Simulation summary

compound; symmetry; theory; vibrational free energy F_vib at T = 50 K [meV atom⁻¹]; vibrational free energy F_vib at T = 100 K [meV atom⁻¹]; vibrational free energy F_vib at T = 200 K [meV atom⁻¹]; vibrational free energy F_vib at T = 298 K [meV atom⁻¹]; vibrational free energy F_vib at T = 600 K [meV atom⁻¹]; vibrational free energy F_vib at T = 1000 K [meV atom⁻¹]
CsHoZnTe3; Cmcm; r²SCAN+rVV10; 16; 8; -24; -68; -247; -544
AgMgRhF6; P-31c; DFT (r2SCAN); 52; 50; 36; 15; -90; -287
Sr3CaMn2O5S2; I-4m2; DFT (r2SCAN); 49; 47; 35; 13; -93; -290
K2ZnBr4; P21; r²SCAN+rVV10; 17; 8; -23; -67; -245; -541
YSF; R-3m; DFT (r2SCAN); 42; 39; 25; 1; -113; -323
Li2B2O4(OH)4; P21/c; r²SCAN+rVV10; 156; 156; 151; 143; 91; -21
U2RuC2; I4/mmm; DFT (r2SCAN); 46; 42; 26; 1; -116; -329
CaZn2F6; P-31m; DFT (r2SCAN); 47; 44; 32; 10; -96; -295
ZrB12; Fm-3m; DFT (r2SCAN); 119; 118; 115; 108; 61; -49
KZnP; P63/mmc; DFT (r2SCAN); 31; 27; 8; -22; -158; -397
NiGaF6; R-3; r²SCAN+U; 57; 56; 46; 29; -64; -243
Gd2OSe2; Pnma; DFT (r2SCAN); 32; 28; 8; -23; -161; -401